Simulation summary

## Ag1 Cu1 Ga2 O4 (space group No. 187), Si_{Ga}, in the growth regime where the defect forms most readily
r²SCAN with HSE06 band edges results
formation energy at the VBM for charge state +1: 0.50 eV
formation energy at the VBM for charge state 0: 2.08 eV